Calculated properties

cubic CoSi₂(110)/cubic Sr₃SnO(110) | r²SCAN+rVV10 | work of separation: 1.39 J/m2 | shortest film–substrate distance: 3.10 Å | V_CPD: 3.23 eV
cubic Ho₂O₃(100)/tetragonal AgYTe₂(001) | r²SCAN+rVV10 | work of separation: 1.28 J/m2 | shortest film–substrate distance: 2.04 Å | potential step due to the interface dipole: -0.579 eV